Computed values

LaPd3(100) [Pm-3m] deposited on BiCuS2(001) [Pnma] by r2SCAN+rVV10 → closest atomic contact across the interface 2.33 Å, interface dipole potential step ΔV -1.77 eV